Q: What does r²SCAN+rVV10 give for C26H38CuN4O8 (P1)?
A: The energy above hull is 153 meV/atom, the cohesive energy is 4.66 eV/atom and the density is 1.46 g/cm³.

Task: estimate the r²SCAN+rVV10 result for RbCdRuBr6 (C2).
Answer: energy above hull 60 meV/atom, cohesive energy 2.91 eV/atom and density 4.39 g/cm³

Q: What does r²SCAN+U give for triclinic Al1 Cr3 Li4 O8 (P-1, No. 2)?
A: The energy above hull is 2 meV/atom and the density is 4.11 g/cm³.

Q: What does r²SCAN+U give for rhombohedral F6 Mn1 W1 (R-3, No. 148)?
A: The energy above hull is 0.0 meV/atom and the density is 5.11 g/cm³.

Task: estimate the r²SCAN+rVV10 result for triclinic C15H13Cl2N3O5Pt (P-1, No. 2).
Answer: energy above hull 422 meV/atom, cohesive energy 4.85 eV/atom, density 2.37 g/cm³ and formation energy with spin-orbit coupling -0.149 eV/atom

Q: What does r²SCAN+rVV10 give for triclinic C14H26CuO20S2 (P-1, No. 2)?
A: The energy above hull is 116 meV/atom, the cohesive energy is 4.53 eV/atom and the density is 1.86 g/cm³.

Q: What does r2SCAN meta-GGA give for 8-MnP4 (C2/c)?
A: The energy above hull is 0.0 meV/atom, the cohesive energy is 3.70 eV/atom and the density is 4.11 g/cm³.
Experiment gives it a density of 4.09 g/cm³ (monoclinic, eight-layer stacking variant, directly measured density).

Q: What does r2SCAN meta-GGA give for tetragonal Br1 I1 Na4 O1 (I4mm, No. 107)?
A: The energy above hull is 7 meV/atom, the cohesive energy is 2.93 eV/atom, the density is 3.25 g/cm³ and the formation energy with spin-orbit coupling is -1.531 eV/atom.

Task: estimate the r2SCAN meta-GGA result for rhombohedral Hf2 Ru3 Sb2 (R3m, No. 160).
Answer: energy above hull 0.0 meV/atom, cohesive energy 5.92 eV/atom, density 11.85 g/cm³ and formation energy with spin-orbit coupling -0.669 eV/atom

Q: What does r²SCAN+rVV10 give for triclinic S3 Si1 Tl2 (P-1, No. 2)?
A: The energy above hull is 0.0 meV/atom, the cohesive energy is 3.82 eV/atom, the density is 5.71 g/cm³ and the formation energy with spin-orbit coupling is -0.641 eV/atom.
In the lab, it shows a density of 5.62 g/cm³ (triclinic, calculated from lattice parameters, X-ray).

Q: What does r²SCAN+rVV10 give for triclinic C12H10Cl2HgN4 (P-1, No. 2)?
A: The energy above hull is 284 meV/atom, the cohesive energy is 4.82 eV/atom, the density is 2.43 g/cm³ and the formation energy with spin-orbit coupling is -0.047 eV/atom.

Task: estimate the r2SCAN meta-GGA result for rhombohedral Ba4 Hf1 O12 Ru3 (R-3m, No. 166).
Answer: energy above hull 0.0 meV/atom, cohesive energy 5.83 eV/atom, density 7.25 g/cm³ and formation energy with spin-orbit coupling -2.456 eV/atom

Task: estimate the r²SCAN+rVV10 result for orthorhombic Ba1 S2 Sn1 (Pmn2_1, No. 31).
Answer: energy above hull 106 meV/atom, cohesive energy 4.39 eV/atom, density 4.67 g/cm³ and formation energy with spin-orbit coupling -1.420 eV/atom
In experiments on Ba1 S2 Sn1 (orthorhombic), the density is 4.586 g/cm³ (experimental).

Q: What does r²SCAN+U give for orthorhombic Cr3 Fe2 O12 (Pbcn, No. 60)?
A: The energy above hull is 0.0 meV/atom and the density is 3.06 g/cm³.

Q: What does r²SCAN+rVV10 give for orthorhombic Cs2 Hf1 Mn1 Se4 (Fddd, No. 70)?
A: The energy above hull is 54 meV/atom, the cohesive energy is 4.23 eV/atom, the density is 4.75 g/cm³ and the formation energy with spin-orbit coupling is -1.413 eV/atom.

Task: estimate the r2SCAN meta-GGA result for rhombohedral In1 Na1 Se2 (R-3m, No. 166).
Answer: energy above hull 0.0 meV/atom, cohesive energy 3.14 eV/atom and density 5.10 g/cm³